Calculations on chalcopyrite CdGeP$_2$ with PBEsol yield a directionally averaged linear coefficient of thermal expansion (CTE) at room temperature of 5.010 ppm/K, a thermodynamic Grüneisen parameter γ$_{th}$ at room temperature of 0.663, a C$_P$(T = 300 K) of 89.40 J/(mol K) and an absolute entropy at 298.15 K of 121.72 J/(mol K). Experiment gives it a linear thermal expansion coefficient of 3.2 10⁻⁶/K (300 K) and a standard entropy of 135.6 J/(mol K).

Calculations on YSc$_3$Ag$_4$ [No. 229] with PBEsol yield a directionally averaged linear coefficient of thermal expansion (CTE) at room temperature of 14.31 ppm/K, a thermodynamic Grüneisen parameter γ$_{th}$ at room temperature of 1.830, a C$_P$(T = 300 K) of 202.88 J/(mol K) and an absolute entropy at 298.15 K of 347.52 J/(mol K).